Computed values

Task: estimate the r2SCAN result for amorphous SiCNH (atomic ratio Si:C:N:H = 20:23:15:42, ρ = 2.361 g/cm³) (remark: a learned potential made the glass).
Answer: static dielectric constant 6.11